Simulation summary

| formula | theory | hole Fröhlich mass [m_e] | electron effective mass in the Fröhlich model [m_e] |
|---|---|---|---|
| paracostibite cobalt antimony sulfide | r²SCAN | 0.51 | 0.59 |